Computed values

MgSrPdAg in No. 160 | GGA-PBEsol | lowest optical phonon frequency at Γ (imaginary shown as negative) 84.87 cm-1 | phonon-limited basal-plane resistivity at 300 K 6.480 μΩ·cm | 300 K lattice-scattering resistivity along c 13.65 μΩ·cm | electron-phonon coupling constant λ 0.183 | mean free path of electrons at 300 K 20.27 nm
LuPdSi in No. 194 | PET-MAD-S 1.6 (machine-learned potential) | lowest optical phonon frequency at Γ (imaginary shown as negative) -67.56 cm-1